DFT results

When La3SnN (space group Pm-3m) is calculated with DFT (PBEsol), the conventional cell volume is 128.1 Å³ and the number of formula units Z is 1. We ran DFT (PBE) on Fe7Co (space group P2/m) and found that its unit-cell volume is 91.76 Å³ and its number of formula units Z is 1. When S3MoO12 (space group R-3) is calculated with DFT (PBE), the unit cell volume (hexagonal axes) is 500.1 Å³ and the number of formula units Z is 3. We ran PET-OMAD-S+D3(BJ) (machine-learned potential) on ScSbSe3 (space group P21/m) and found that its volume of the conventional unit cell (10 atoms) is 240.6 Å³. When SnFe3 (space group Pm-3m) is calculated with SevenNet-0 (machine-learned potential), the unit cell volume is 55.46 Å³ and the number of atoms in the cell is 4. We ran HSE06+D3(BJ) on PdPtSe4 (space group P-1) and found that its volume of the conventional unit cell (Z = 1) is 112.6 Å³. When ordered BeSn0.5Si0.5Sb2 (space group I-4) is calculated with hybrid DFT (HSE06), the unit cell volume (16 atoms) is 417.3 Å³ and the volume per atom is 26.08 Å³. When RuMg (space group P4/mmm) is calculated with DFT (r2SCAN), the volume of the conventional unit cell (Z = 1) is 30.50 Å³. We ran r2SCAN+rVV10 on LiRb5Sb2 (space group P63/mmc) and found that its volume of the unit cell is 715.4 Å³ and its number of formula units Z is 2. When Sn2GePb (space group Pmm2) is calculated with DFT (PBEsol), the volume of the conventional unit cell is 132.8 Å³ and the number of formula units Z is 1. When Sn3Hf2S4Se6 (space group P3m1) is calculated with r2SCAN+rVV10, the unit cell volume is 369.5 Å³, the number of atoms in the cell is 15 and the volume per atom is 24.63 Å³. When Bi2CdSn2 (space group I4/mmm) is calculated with PBEsol+SOC, the unit cell volume (10 atoms) is 297.4 Å³. We ran DFT (r2SCAN) on FeScGe2 (space group Pbam) and found that its volume of the unit cell (48 atoms) is 753.6 Å³. When Ni9PtFe2 (space group P4/mmm) is calculated with EAM (force field), the unit cell volume is 133.9 Å³, the number of atoms in the cell is 12 and the volume per atom is 11.16 Å³. When Sn13AcLaBa13O42 (space group P1) is calculated with DFT (PBEsol), the unit cell volume is 1008 Å³ and the number of formula units Z is 1. We ran DFT (PBEsol) on GaAl4P4As (space group Cm) and found that its cell volume V is 417.3 Å³ and its number of atoms in the cell is 20. When Sb2Se2S (space group P21/m) is calculated with DFT (r2SCAN), the cell volume (10 atoms) is 284.5 Å³. We ran MACE-MPA-0 (machine-learned potential) on K3AgO2 (space group Ibam) and found that its cell volume V (24 atoms) is 523.9 Å³. We ran DFT (PBEsol) on Na2Sb2TeSe3 (space group Pm) and found that its unit cell volume (8 atoms) is 213.4 Å³ and its volume per atom is 26.67 Å³. When Ga5Ca (space group I4/mmm) is calculated with DFT (r2SCAN), the cell volume (Z = 4) is 478.6 Å³. We ran DFT (PBE) on BaPbPI (space group Pmm2) and found that its unit-cell volume is 195.7 Å³ and its number of formula units Z is 1. When 2H-aluminium nitride is calculated with DFT (PBEsol), the unit cell volume (4 atoms) is 41.92 Å³. When CuAg2Mo (space group I4/mmm) is calculated with DFT (PBEsol), the volume of the conventional unit cell is 120.5 Å³ and the number of formula units Z is 2. We ran DFT (r2SCAN) on Pt3SrSb2 (space group C2/m) and found that its volume of the conventional unit cell is 778.3 Å³ and its number of atoms in the cell is 36. When HfSc3Mg2 (space group P4/mmm) is calculated with SOGGA, the cell volume is 135.9 Å³ and the number of atoms in the cell is 6. We ran PET-OMat-S (machine-learned potential) on InAl2N2As (space group P3m1) and found that its unit cell volume (6 atoms) is 96.97 Å³. When Li (space group Fm-3m) is calculated with DFT (r2SCAN), the volume of the unit cell is 83.96 Å³ and the number of atoms in the cell is 4. When strontium tungsten oxide (SrWO4) (space group I41/amd) is calculated with MS0, the volume of the conventional unit cell (Z = 4) is 412.2 Å³. We ran DFT (r2SCAN) on calcium acetylide (CaC2) (space group P42/mnm) and found that its cell volume V is 171.4 Å³ and its number of atoms in the cell is 12. We ran hybrid DFT (HSE06) on Sn3Ir4FeLa2 (space group P-4m2) and found that its unit cell volume is 209.7 Å³ and its number of atoms in the cell is 10. We ran PET-MAD-S 1.6 (machine-learned potential) on IrTi3Si4 (space group Pm) and found that its unit cell volume is 115.0 Å³ and its number of atoms in the cell is 8. When Na7O2Cl3 (space group Immm) is calculated with DFT (r2SCAN), the conventional cell volume is 446.2 Å³ and the number of formula units Z is 2.